r²SCAN run on LiBaPt2Sn2 (P-3m1) finished: imaginary part of the interband dielectric function at 0.5 eV = 17, imaginary part of the interband dielectric function at 0.75 eV = 9.2, imaginary part of the interband dielectric function at 1 eV = 18, imaginary part of the interband dielectric function at 1.25 eV = 16, imaginary part of the interband dielectric function at 1.5 eV = 13, imaginary part of the interband dielectric function at 2 eV = 12
r²SCAN run on ordered Hg0.5Zn0.5S (Pmn2_1) finished: static dielectric constant = 14
HSE run on Co2RhCl8 (C2/m) finished: calculated lowest direct bandgap = 0.61 eV
PET-OMat-S (machine-learned potential) run on Ag12Ga3Sn (P4/mmm), neutral Ag-on-Ga antisite (Ag_Ga) (site 1 of 2), 32-atom cell, μ_i = μ_i(pure element) finished: defect formation enthalpy ΔH_f = -0.1 eV
r2SCAN+rVV10 with HSE06 band edges run on MoSi2-type OsAl2(001)/cubic La2O3(110) finished: VBM of OsAl2 relative to La2O3 = 3.45 eV, CBM of OsAl2 relative to La2O3 = -0.43 eV
r2SCAN+U run on YAg3Co4O12 (Im-3) finished: dE_g/dP = 5.7 meV/GPa, calculated dE_g/d ln V = -1.32 eV, calculated rate of change of the minimum vertical gap with the natural logarithm of volume = -1.15 eV, bulk modulus = 232 GPa
r2SCAN+rVV10 run on Hf2TaVS8 (P3m1) finished: V/N = 20 A^3/atom
r2SCAN+U run on Cu2NiO2 (C2/c) finished: stiffness matrix element C46 = -8.8 GPa
r²SCAN run on HoFe4Al8 (I4/mmm), (101) surface, ending in Al over HoFe2Al2 finished: work function Φ = 4.1 eV
HSE run on Ti(CO3)2 (Pa-3) finished: calculated lowest direct bandgap = 3.83 eV
r²SCAN run on CuAu6Ge (I4/mmm) finished: V/N = 17 A^3/atom
r²SCAN run on ordered AlAs0.5P0.5 (P-4m2) finished: E_above_hull = 7 meV/atom, cohesive energy = 4.04 eV/atom, density ρ = 3.06 g/cm3
r2SCAN+rVV10 run on ZnIn2Se4 (P-42m) finished: density of states effective mass for electrons = 0.15 m_e, N_c at 300 K = 1.5e+18 cm⁻³, CB1–CB2 separation = 1.01 eV, hole effective mass = 0.76 m_e, m*_DOS,h = 1.7 m_e, valence band effective density of states N_v at 300 K = 5.6e+19 cm⁻³
r2SCAN with HSE06 band edges run on witherite (BaCO3), N substitutional on O (N_O), Wyckoff 4c, x = 0.09, y = 0.25, z = 0.6, in the chemical potential limit that most favors the defect (remark: further charges may be stable) finished: formation energy (E_F = E_g/2) = 2.08 eV
r²SCAN run on Zr6AgAu (I4/mmm) finished: calculated energy gap = 0.0 eV
r²SCAN run on Mo2PtNi (Pmm2) finished: V/N = 14 A^3/atom
r²SCAN run on ZrMnIr (Imma) finished: V/N = 16 A^3/atom
r2SCAN+rVV10 run on melt-quenched amorphous Sb27Ge7Te66 (remark: a learned potential made the glass; its conductivities tend to be high) finished: κ_min (Cahill-Pohl, 300 K) = 0.23 W/(m K), Cahill–Pohl κ_min(T → ∞) = 0.23 W/(m K), longitudinal sound velocity = 2.18 km/s, transverse sound velocity = 1.14 km/s
r2SCAN+rVV10 run on hexagonal Ti2AlC(0001) on c-BN(110) finished: shortest distance across the interface = 2.00 Å, interface dipole Δ = -0.551 eV
GGA-PBEsol run on V5Ru2Fe (I4/mmm) finished: V/N = 13 A^3/atom
r²SCAN run on Sc2Mo3Si4 (Pnma) finished: N(E_F) = 0.26 per eV per atom
r²SCAN run on Mo3Te4 (R-3), (01-12) surface, ending in Te over half a plane of Te and Mo finished: tensile surface stress τ averaged over in-plane directions = 0.3 N/m
r²SCAN run on Rb3Er(PO4)2 (P-3m1) finished: effective mass of conduction electrons within the a–b plane = 0.46 m_e, electron effective mass along c = 0.48 m_e
r²SCAN run on CuAu-I-type MnIr, Ir/Mn site exchange, charge: 0 finished: formation energy of a close antisite pair = 1.31 eV
r²SCAN run on CoRu7 (P-6m2), at 300 K (remark: metallic, and in good metals electrons carry most of the heat; the lattice part leaves out scattering by electrons, so may be too high) finished: a-axis phonon thermal conductivity κ_ph = 17 W/(m K), κ_lat (b axis) = 17 W/(m K), κ_L along c = 25 W/(m K)
r²SCAN run on Ca2CuZn4Ga3 (P-4m2) finished: B_0 = 68 GPa
r²SCAN run on Ca2P2O7 (C2/m) finished: lowest q = 0 optical phonon frequency ν_opt (minus sign if imaginary) = 90.62 cm-1, average high-frequency dielectric constant = 2.638, long-wavelength refractive index n_∞ averaged over polarisation directions = 1.624 [measured: Ca2P2O7 (phase not stated): refractive index 1.585 (at 589 nm)]
MACE-MPA-0 (machine-learned potential) run on Hf6N2O (P-31m), at 5 GPa finished: lowest q = 0 optical phonon frequency ν_opt (minus sign if imaginary) = 90.07 cm-1
LDA run on Os2N (P6_3/mmc) finished: density of states N(E) averaged over approximately E_F ± 0.2 eV = 0.650 states/eV per atom
r²SCAN run on YMgInS4 (Imma) finished: stiffness matrix element C11 = 111 GPa, stiffness matrix element C12 = 39.6 GPa, stiffness matrix element C13 = 60.4 GPa, stiffness matrix element C22 = 121 GPa, stiffness matrix element C23 = 56.3 GPa, stiffness matrix element C33 = 92.0 GPa
HSE run on Sc8S4AsSe7 (C2), pair in the far arrangement (remark: doubtful: it includes the strain energy of another functional's geometry) finished: pairwise interaction energy ΔE_int (positive = repulsive) = -0.239 eV
r2SCAN + SOC run on ordered GeSe0.25S0.75 (Pm), electron transport (remark: The undoped crystal's own electrons and holes change the coefficient by 10 μV/K or more up to 10¹⁸ per cm³ at 900 K, and the second set's often at heavier doping and lower temperature too. Those values hang on the gap, and on giving electrons and holes the same relaxation time. r2SCAN usually makes a gap too narrow. HSE06 gives these bands a gap of 1.05 eV) finished: Seebeck coefficient α for a doping density of 1e+18/cm³ at 900 K = -281 μV K⁻¹, Seebeck coefficient α for a doping density of 1e+19/cm³ at 900 K = -408 μV K⁻¹, Seebeck coefficient α for a doping density of 1e+20/cm³ at 900 K = -231 μV K⁻¹, Seebeck coefficient α for a doping density of 1e+21/cm³ at 900 K = -110 μV K⁻¹